First-principles data

sodium lanthanum iron oxide (NaLa$_2$FeO$_6$) (P2$_1$/c); r2SCAN+U with independent particles and r2SCAN+U's gap; spread in the absorption edge across light polarizations 0.16 eV; IPA optical dielectric constant 6.45; abs. coeff. (589 nm) 11.23 per μm; photovoltaic efficiency limit for an absorber thickness of 50 nm 15.8 %